DFT results

paralstonite BaCa(CO₃)₂ was studied in DFT-r2SCAN, where its mass per unit volume equals 3.70 g/cc, its energy above the convex hull of competing phases equals 1 meV/atom and its cohesive energy per atom equals 6.06 eV per atom. Experimentally, BaCa(CO3)2 (P321) has a density of 3.75 g/cm³ (paralstonite).